HISS predicts that Ti2ZnSb3 (#115) has a DOS near E_F (about ±0.4 eV) of 0.460 states/eV per atom.
DFT (PBEsol) predicts that VFe2C (#33) has a DOS near E_F (about ±0.4 eV) of 0.973 states/eV per atom, a spin polarisation of the electronic states near the Fermi level of -14.58 % and a largest single-site spin moment (m_max) of 0.696 Bohr magnetons.
MS0 gives a neutral Nb-on-Ir antisite (next to 11 Ir and 1 Nb) in NbIr8 (I4/mmm) (27-atom cell) a DOS near E_F (about ±0.4 eV) of 0.883 states/eV per atom.
r2SCAN meta-GGA predicts that Y substituting for La (Y(La)) (20-fold site) in LaPt2Ni (#12) (1/9 substitution) has a DOS near E_F (about ±0.4 eV) of 0.657 states/eV per atom, a spin polarisation of the electronic states near the Fermi level of -18.00 %, a total spin moment per cell of 4.052 Bohr magnetons and a largest single-site spin moment (m_max) of 0.549 Bohr magnetons.
HSE06 hybrid DFT predicts that Nb2RuZn (P4/mmm) has a DOS near E_F (about ±0.4 eV) of 0.565 states/eV per atom and a highest Γ-point phonon frequency of the simulation cell of 233.0 cm-1.
vdW-DF-C09 predicts that Li3LaNb4O12 (#204) has a DOS near E_F (about ±0.4 eV) of 0.194 states/eV per atom.
r2SCAN meta-GGA predicts that ZrNb2Mn (#123) has a DOS near E_F (about ±0.4 eV) of 0.851 states/eV per atom.
MS2 gives rocksalt mercury(II) telluride a DOS near E_F (about ±0.4 eV) of 0.514 states/eV per atom.
r2SCAN meta-GGA predicts that Mg2MnAu9 (#123) has a DOS near E_F (about ±0.4 eV) of 0.289 states/eV per atom, a spin polarisation of the electronic states near the Fermi level of -11.65 % and a largest single-site spin moment (m_max) of 4.479 Bohr magnetons.
r2SCAN meta-GGA gives HfZrGa2 (#119) a DOS near E_F (about ±0.4 eV) of 0.539 states/eV per atom.
MGGAC predicts that a neutral Co-on-Hf antisite in HfCo5 (F-43m) (24-atom cell) has a DOS near E_F (about ±0.4 eV) of 0.883 states/eV per atom, a spin polarisation of the electronic states near the Fermi level of -57.71 %, a total spin moment per cell of 35.03 Bohr magnetons and a largest single-site spin moment (m_max) of 2.050 Bohr magnetons.
r2SCAN meta-GGA gives LaZrCo2Ge2 (P-3m1) a DOS near E_F (about ±0.4 eV) of 0.621 states/eV per atom.